DFT results

Crystal; Space group; Functional; Result
NiAs-type NiBi; -; DFT-r2SCAN; cell volume (Z = 2) 76.92 Å³
tetragonal LaZnAl₂Si; I4mm; DFT-r2SCAN; "unit cell volume 193.9 Å³; number of atoms in the cell 10; volume per atom 19.39 Å³"
tetragonal Cd₂ZnSeTe₂; I4̄m2; DFT (LDA); "volume of the unit cell 347.0 Å³; number of atoms in the cell 12"
Zr2RuCo3; R-3m; MACE-MPA-0 (machine-learned potential); "cell volume (hexagonal axes) 262.7 Å³; number of atoms in the cell 18; volume per atom 14.60 Å³"
InGaS2; P-3m1; PBE+D3(BJ); "cell volume 190.6 Å³; number of formula units Z 2"
SrCaAl4; F-43m; DFT-r2SCAN; "unit cell volume 536.9 Å³; number of formula units Z 4"
hexagonal Ru₄SiPb; P6̄m2; SevenNet-l3i5 (machine-learned potential); "cell volume 90.97 Å³; number of formula units Z 1"
TaMo2W3Al2; C2; EAM (force field); unit cell volume (Z = 2) 269.6 Å³
monoclinic CaMnAs₂; P2₁/m; DFT-PBE; "conventional cell volume (8 atoms) 166.3 Å³; volume per atom 20.79 Å³"
InGaAl8As4Sb6; Pm; WC; "cell volume 539.4 Å³; number of formula units Z 1"
trigonal Ti₃S₃Se₂Te; P3m1; r2SCAN+D3(BJ); unit cell volume (9 atoms) 191.5 Å³
orthorhombic BaH₂; -; optB86b-vdW; "cell volume V 216.0 Å³; number of formula units Z 4"